Computed values

| crystal | space group | functional | net magnetization [μB per atom] |
|---|---|---|---|
| chalcopyrite MgP₂Sn | - | DFT-PBE | 0.0 |
| niobium nitride | Pm3̄m, cubic | DFT-r2SCAN | 0.0 |
| vanadium(III) oxyfluoride | Pna2₁, orthorhombic | DFT-r2SCAN | 0.7 |